First-principles data

## BaHfCl6 in P-31c
r2SCAN+rVV10 results
theoretical density: 3.57 g/cm3
energy above the convex hull of competing phases: 59 meV per atom
cohesive energy per atom: 4.55 eV atom⁻¹

## dimagnesium iron hexahydride in Fm-3m
DFT (LDA) results
remark: doubtful: it includes the strain energy of another functional's geometry
enthalpy of formation: -0.56 eV atom⁻¹
experiment: formation enthalpy -232.2 kJ/mol